Computed values

According to DFT (r2SCAN), CsHfCl3 (P63/mmc) has a unit cell volume of 284.6 Å³ and a number of formula units Z of 2.

According to r²SCAN+rVV10, lithium tetrafluoroberyllate (R-3) has a unit cell volume (hexagonal axes) of 1332 Å³, a number of atoms in the cell of 126 and a volume per atom of 10.57 Å³.

According to SevenNet-l3i5 (machine-learned potential), Ir1 O6 Sr2 Zr1 (C2/m) has a volume of the unit cell (Z = 2) of 269.5 Å³.

According to r²SCAN+D4, Bi1 Ge1 Te3 (P-31m) has a cell volume V (Z = 2) of 344.9 Å³ and a volume per atom of 34.49 Å³.

At the DFT (r2SCAN) level, Cs4 I3 Na1 (Pm-3m) shows a unit-cell volume of 505.4 Å³ and a number of formula units Z of 1.

According to DFT (PBEsol), Y3AsS2 (P-3m1) has a unit cell volume (Z = 1) of 128.9 Å³ and a volume per atom of 21.48 Å³.

At the DFT (r2SCAN) level, Cd1 Pd2 Sc1 (Fm-3m) shows a unit cell volume (16 atoms) of 275.7 Å³.

According to DFT (PBEsol), Cd1 Pb4 S4 Te1 (Immm) has a unit cell volume (Z = 2) of 517.7 Å³ and a volume per atom of 25.88 Å³.

At the DFT (PBEsol) level, In4 N3 Sb1 (R3m) shows a cell volume (hexagonal axes, 24 atoms) of 457.9 Å³ and a volume per atom of 19.08 Å³.

At the DFT (r2SCAN) level, B8 Ba1 Ca1 Nb2 (Immm) shows a unit-cell volume of 270.7 Å³ and a number of formula units Z of 2.

According to SevenNet-l3i5+D3(BJ) (machine-learned potential), willemite-II Si3N4 (I-43d) has a volume of the conventional unit cell of 268.1 Å³ and a number of formula units Z of 4.

According to SOGGA11, Cu2 Ga1 Ti1 (F-43m) has a volume of the unit cell (16 atoms) of 233.0 Å³.